First-principles data

Compound & Space group & Method & Remark & Magnetic moment [μB per formula unit] \\
\hline
RbHf2Zr3N6 & P-6m2 & r2SCAN & - & 0.00 \\
Zr$_2$NH & P3m1, no. 156 & PBEsol & - & 0.00 \\
MgAl$_2$Cl$_6$ & R$\bar{3}$, no. 148 & r2SCAN+rVV10 & - & 0.00 \\
WFe$_2$Ni & I4/mmm, no. 139 & r2SCAN & another spin order may be lower & 3.51 \\
distorted perovskite calcium hafnium sulfide & - & r2SCAN+rVV10 & - & 0.00 \\
Th$_4$In$_3$ & I$\bar{4}$3d, no. 220 & r2SCAN & - & 0.00 \\
NaNi$_2$F$_8$ & P$\bar{1}$, no. 2 & r2SCAN+rVV10 & the magnetic order is undecided & 1.00 \\
CuS (copper monosulfide) & P$\bar{6}$m2, no. 187 & r2SCAN & - & 0.00 \\
Li$_2$CdV$_2$O$_7$ & I4/mmm, no. 139 & PBE+U & - & 0.00 \\
Cd2Ge2Sb3P & C2 & r2SCAN+rVV10 & - & 0.00 \\
Rh$_6$CoCuGa$_8$ & I4/mmm, no. 139 & r2SCAN & another spin order may be lower & 1.31 \\
CsAl(CO$_3$)$_2$ & R$\bar{3}$c, no. 167 & r2SCAN & - & 0.00 \\